First-principles data

compound & symmetry & system & theory & remark & result \\
\hline
Gd$_2$NBr$_3$ & P$\bar{1}$ & - & r²SCAN+rVV10 & - & rms atomic displacement of gadolinium per Cartesian direction at 0 K 0.035 Å; rms atomic displacement of nitrogen per Cartesian direction at 0 K 0.055 Å; rms atomic displacement of bromine per Cartesian direction at 0 K 0.050 Å \\
LaHfPd2 & P4/mmm & - & HSE06 & doubtful & mean magnitude of the group velocity on the Fermi surface 5.214 10⁵ m/s \\
bixbyite scandium sesquioxide & Ia$\bar{3}$ & interstitial Cl diffusion, q = +1 & r2SCAN & - & ΔE$_m$ for 3D migration 1.79 eV \\
double perovskite Lu$_2$NiMnO$_6$ & - & - & r²SCAN+U & - & absolute value of the nuclear quadrupole coupling constant of nickel 4.42 MHz; position of the highest-frequency peak in the nickel NQR spectrum 2.47 MHz; principal EFG component V$_{zz}$ at the Mn site 1.32 ×10²¹ V/m²; quadrupole asymmetry parameter for manganese 0.37; absolute value of the nuclear quadrupole coupling constant of manganese 10.5 MHz; position of the highest-frequency peak in the manganese NQR spectrum 3.07 MHz \\
(311)-oriented half-Heusler LiAlSi surface & - & terminated by a half-occupied layer of Li, with Si beneath, from the bulk band edges & HSE06 & - & CBM depth below vacuum 3.86 eV \\
BaAu$_2$SnSeS$_3$ & P1 & - & r²SCAN+rVV10 & - & ∂E$_g$/∂p -137 meV/GPa; calculated bandgap volume deformation potential α$_V$ 4.50 eV; calculated dE_g^dir/d ln V 4.48 eV; bulk modulus (K) 33.0 GPa \\
Sc$_5$Si$_3$N & P6$_3$/mcm & - & r2SCAN & - & mean absorption cross section per unit volume of a small sphere in water at wavelengths from 400 to 700 nm 14.8 μm² per μm³ \\
Na2LiSe3 & Cm & - & PBEsol & - & lowest zone-center optical phonon frequency (negative if imaginary) 34.94 cm^-1 \\
Pm$\bar{3}$m HoHg(100)/Fd$\bar{3}$m Co$_3$O$_4$(100) interface & - & - & r²SCAN+rVV10 with HSE06 band edges & this method failed a lab check: a barrier's change between two metals on one substrate; 4f levels left out & n-type Schottky barrier height 1.13 eV; p-type Schottky barrier height 2.07 eV \\
C$_4$H$_{10}$O & P1 & - & HSE06+D3(BJ) & doubtful: the cell isn't fully relaxed & electron band mass 2.17 m0 \\
stibiocolumbite (NbSbO$_4$) & - & Nb interstitial & HSE06 & further charges may be stable & transition level (5+/4+) above E$_v$ 2.60 eV; transition level (5+/4+) below E$_c$ 1.12 eV; transition level (4+/0) above E$_v$ 2.68 eV; transition level (4+/0) below E$_c$ 1.05 eV; acceptor level (0/-) above E$_v$ 3.10 eV; acceptor level (0/-) below E$_c$ 0.62 eV \\
CoV$_2$S$_6$ & C2/m & 600 K & r²SCAN+rVV10 & - & frequency at 50% cumulative lattice thermal conductivity 71 cm^-1; frequency at 90% cumulative lattice thermal conductivity 195 cm^-1 \\